{"compound": "(001)-oriented monoclinic CaGa4 surface", "space_group": "No. 12", "system": "outermost layer half a plane of Ca, subsurface Ga", "method": "r2SCAN meta-GGA", "tensile surface stress averaged over directions [N/m]": 2.1}